Calculated properties

Within r2SCAN, Mg8Cu2Al4Si7 (#6) is found to have a PDOS(E_F) of copper 3d orbitals per eV per atom of Cu of 0.072, a PDOS(E_F) of aluminum 3p orbitals per eV per atom of Al of 0.15 and a PDOS(E_F) of silicon 3p orbitals per eV per atom of Si of 0.33.
Within r2SCAN, LaCu3Zn2 (#191) is found to have a PDOS(E_F) of lanthanum 5d orbitals per eV per atom of La of 1.36, a PDOS(E_F) of lanthanum 4f orbitals per eV per atom of La of 0.10, a PDOS(E_F) of copper 3d orbitals per eV per atom of Cu of 0.11 and a PDOS(E_F) of zinc 3d orbitals per eV per atom of Zn of 0.015.
Within r2SCAN+rVV10, YHgTc2O8 (#164) is found to have a PDOS(E_F) of yttrium 4d orbitals per eV per atom of Y of 0.32, a PDOS(E_F) of mercury 5d orbitals per eV per atom of Hg of 0.001, a PDOS(E_F) of technetium 4d orbitals per eV per atom of Tc of 1.08 and a PDOS(E_F) of oxygen 2p orbitals per eV per atom of O of 0.23.
La3CoGa (#12) was studied in r2SCAN, where its PDOS(E_F) of lanthanum 5d orbitals per eV per atom of La equals 0.68, its PDOS(E_F) of lanthanum 4f orbitals per eV per atom of La equals 0.083, its PDOS(E_F) of cobalt 3d orbitals per eV per atom of Co equals 0.40, its PDOS(E_F) of gallium 4s orbitals per eV per atom of Ga equals 0.031 and its PDOS(E_F) of gallium 4p orbitals per eV per atom of Ga equals 0.38.
NiCuGa4 (#140) was studied in r2SCAN, where its PDOS(E_F) of nickel 3d orbitals per eV per atom of Ni equals 0.45, its PDOS(E_F) of copper 3d orbitals per eV per atom of Cu equals 0.14, its PDOS(E_F) of gallium 4s orbitals per eV per atom of Ga equals 0.090 and its PDOS(E_F) of gallium 4p orbitals per eV per atom of Ga equals 0.37.
AgAu7In2Sb2 (#12) was studied in r2SCAN, where its PDOS(E_F) of silver 4d orbitals per eV per atom of Ag equals 0.043, its PDOS(E_F) of gold 5d orbitals per eV per atom of Au equals 0.094, its PDOS(E_F) of indium 5s orbitals per eV per atom of In equals 0.099, its PDOS(E_F) of indium 5p orbitals per eV per atom of In equals 0.45, its PDOS(E_F) of antimony 5s orbitals per eV per atom of Sb equals 0.036 and its PDOS(E_F) of antimony 5p orbitals per eV per atom of Sb equals 0.53.
Within r2SCAN, Ti3NbGa (#11) is found to have a PDOS(E_F) of titanium 3d orbitals per eV per atom of Ti of 0.88, a PDOS(E_F) of niobium 4d orbitals per eV per atom of Nb of 0.92, a PDOS(E_F) of gallium 4s orbitals per eV per atom of Ga of 0.029 and a PDOS(E_F) of gallium 4p orbitals per eV per atom of Ga of 0.42.
Zr2RhSi (#38) was studied in r2SCAN, where its PDOS(E_F) of zirconium 4d orbitals per eV per atom of Zr equals 1.04, its PDOS(E_F) of rhodium 4d orbitals per eV per atom of Rh equals 0.61 and its PDOS(E_F) of silicon 3p orbitals per eV per atom of Si equals 0.25.
Mn2Ni3Rh3 (#47) was studied in r2SCAN, where its PDOS(E_F) of manganese 3d orbitals per eV per atom of Mn equals 0.42, its PDOS(E_F) of nickel 3d orbitals per eV per atom of Ni equals 0.64 and its PDOS(E_F) of rhodium 4d orbitals per eV per atom of Rh equals 1.12.
Within r2SCAN, Ba5Ga5As (#187) is found to have a PDOS(E_F) of barium 5d orbitals per eV per atom of Ba of 0.32, a PDOS(E_F) of gallium 4s orbitals per eV per atom of Ga of 0.020, a PDOS(E_F) of gallium 4p orbitals per eV per atom of Ga of 0.15, a PDOS(E_F) of arsenic 4s orbitals per eV per atom of As of 0.007 and a PDOS(E_F) of arsenic 4p orbitals per eV per atom of As of 0.026.
Hf4Mn (#87) was studied in r2SCAN, where its PDOS(E_F) of hafnium 5d orbitals per eV per atom of Hf equals 0.77 and its PDOS(E_F) of manganese 3d orbitals per eV per atom of Mn equals 0.38.
Within r2SCAN, Rh4Sn3Sb (Pm) is found to have a PDOS(E_F) of rhodium 4d orbitals per eV per atom of Rh of 0.44, a PDOS(E_F) of tin 5s orbitals per eV per atom of Sn of 0.052, a PDOS(E_F) of tin 5p orbitals per eV per atom of Sn of 0.37, a PDOS(E_F) of antimony 5s orbitals per eV per atom of Sb of 0.044 and a PDOS(E_F) of antimony 5p orbitals per eV per atom of Sb of 0.40.